Computed values

crystal	space group	functional	remark	result
hexagonal perovskite Ta4Ba5O15	-	rev-vdW-DF2	-	unit cell volume (24 atoms) 344.9 Å³
InSnP	I4mm	DFT-PBEsol	-	unit cell volume (6 atoms) 133.1 Å³
Tc3Si2	I4/mmm	DFT (r2SCAN)	-	cell volume V (Z = 2) 130.1 Å³
Sn2CaS3	I4/mmm	DFT (LDA)	-	volume of the unit cell 271.7 Å³; number of atoms in the cell 12
hcp cobalt	P6_3/mmc	r²SCAN+D4	-	unit cell volume 21.08 Å³; number of atoms in the cell 2
AuRbSe	Cmcm	DFT-PBEsol	-	unit cell volume 383.8 Å³; number of atoms in the cell 12
InCuMg	F-43m	DFT (LDA)	-	unit-cell volume (Z = 4) 226.0 Å³
TaAuK2S4	Fddd	r²SCAN+rVV10	-	unit cell volume 1703 Å³; number of atoms in the cell 64
MoCaLiO4Cl	P2_1/m	DFT (r2SCAN)	-	unit-cell volume (Z = 2) 289.4 Å³
cubic germanium telluride	Fm-3m	DFT-PBE	-	cell volume (Z = 4) 215.8 Å³; volume per atom 26.97 Å³
TaFe2	Fd-3m	revPBE	doubtful	volume of the conventional unit cell 322.1 Å³; number of atoms in the cell 24
YLi3N2	Ia-3	DFT (r2SCAN)	-	volume of the unit cell (Z = 16) 1139 Å³; volume per atom 11.86 Å³